Task: estimate the r2SCAN meta-GGA result for cubic FeSi (iron monosilicide) (space group Pm-3m).
Answer: cell volume V 20.28 Å³, number of atoms in the cell 2 and volume per atom 10.14 Å³

Task: estimate the r2SCAN meta-GGA result for monoclinic Ti2Pt (space group C2/m).
Answer: conventional cell volume (Z = 2) 95.13 Å³ and volume per atom 15.86 Å³

Q: What does HSE06 hybrid DFT give for monoclinic Rb5TlC2O6F2 (space group Pm)?
A: The volume of the conventional unit cell (Z = 1) is 312.2 Å³.

Q: What does HSE06 hybrid DFT give for Ba2ThAg2Se5 (space group C2/m)?
A: The volume of the conventional unit cell is 585.8 Å³ and the number of atoms in the cell is 20.

Task: estimate the SCAN result for trigonal BaHfTa2O8 (space group P-3m1).
Answer: volume of the unit cell (Z = 1) 213.7 Å³

Q: What does SevenNet-0 (machine-learned potential) give for triclinic LiCuAgTeS3I (space group P1)?
A: The cell volume (8 atoms) is 198.9 Å³ and the volume per atom is 24.86 Å³.

Q: What does GGA-PBEsol give for orthorhombic Ta2WB4 (space group Immm)?
A: The cell volume V (14 atoms) is 140.1 Å³.

Q: What does optB88-vdW give for rhombohedral CaLuSeS (space group R3m)?
A: The unit cell volume (hexagonal axes, 12 atoms) is 270.2 Å³.

Q: What does PET-OMat-S (machine-learned potential) give for orthorhombic TiVO4 (space group Pmn2_1)?
A: The cell volume V (Z = 2) is 201.0 Å³ and the volume per atom is 16.75 Å³.

Task: estimate the rMS-RPBEl result for tetragonal Ti2CuB2 (space group P4/mbm).
Answer: cell volume (Z = 2) 108.3 Å³

Task: estimate the GGA-PBEsol result for Sr3Ir2O7 (space group C2/m).
Answer: unit-cell volume (24 atoms) 315.9 Å³

Task: estimate the MACE-MPA-0 (a learned potential that was trained on PBE), at its own relaxed structure and not DFT's result for Heusler Fe2VSn.
Answer: unit cell volume (16 atoms) 212.5 Å³